RPA@PBEsol gives CoAu2In2 [P3m1] (remark: doubtful: it includes the strain energy of another functional's geometry) an E_f of -0.01 eV per atom.